Calculations on cubic Na$_{4}$Ga$_{3}$Ge$_{3}$O$_{12}$BH$_{4}$ [P-43n, no. 218] with r²SCAN yield an isochoric heat capacity (50 K) of 84 J/(mol K), an isochoric heat capacity (100 K) of 219 J/(mol K), an isochoric heat capacity (200 K) of 375 J/(mol K), an isochoric heat capacity (298 K) of 462 J/(mol K), an isochoric heat capacity (600 K) of 575 J/(mol K) and an isochoric heat capacity (1000 K) of 626 J/(mol K).

With r²SCAN, we obtain for tetragonal IrAl$_{2}$O$_{6}$ [P4$_{2}$/mnm, no. 136] an isochoric heat capacity (50 K) of 9.0 J/(mol K), an isochoric heat capacity (100 K) of 36.9 J/(mol K), an isochoric heat capacity (200 K) of 105.3 J/(mol K), an isochoric heat capacity (298 K) of 150.3 J/(mol K), an isochoric heat capacity (600 K) of 200.7 J/(mol K) and an isochoric heat capacity (1000 K) of 215.1 J/(mol K).